Within r2SCAN with spin–orbit coupling, NiRhPtZn in I-4m2 is found to have a MAE/V of -2.71 MJ/m³, a MCA energy of -0.45 meV per magnetic atom and a total spin magnetisation (μ₀M_spin) of 0.37 T. Within r²SCAN, Pt5Ga3 in Pbam, orthorhombic is found to have a 5d-projected local density of states at the Fermi level per eV per platinum atom of 0.26, a 4s-projected local density of states at the Fermi level per eV per gallium atom of 0.037 and a 4p-projected local density of states at the Fermi level per eV per gallium atom of 0.21. C10H10Cl6N2O2U in P-1, triclinic was studied in r2SCAN+rVV10, where its zz component of the O electric-field-gradient tensor in its principal axis system equals 0.38 ×10²¹ V/m², its EFG asymmetry (O) equals 0.15, its absolute value of eQV_zz/h at the oxygen nucleus equals 0.235 MHz and its highest-frequency O NQR line equals 0.070 MHz. Within r²SCAN, BaLaAg4 in Pmmm, orthorhombic is found to have a NN Ag–Ag separation of 2.71 Å, a distance between the nearest lanthanum and silver atoms of 3.38 Å and a distance between the nearest barium and silver atoms of 3.45 Å. Within r²SCAN, Mg2Ni3Ge in P63/mmc, hexagonal is found to have a ρλ along the worst axis of 25.8 ×10⁻¹⁶ Ω m². Rh3Te4 in C2/m, monoclinic was studied in r²SCAN, where its maximum phonon frequency equals 193 cm-1, its average phonon frequency equals 129 cm-1, its Debye characteristic temperature from the first moment of the phonon spectrum equals 247 K, its widest gap in the phonon density of states equals 0 cm-1, its vibrational energy at 0 K equals 24.0 meV/atom and its cV(298 K) equals 0.206 J/g·K. Ge2BrCl3 in C2/m, monoclinic was studied in HSE, where its computed Eg equals 3.43 eV. L12 PaIr3 was studied in r²SCAN, where its optical absorption per unit volume of a small spherical particle in water between 400 and 700 nm equals 10 μm²/μm³ and its optical absorption per unit volume of a small spherical particle in water between 700 and 1350 nm equals 4.8 μm²/μm³.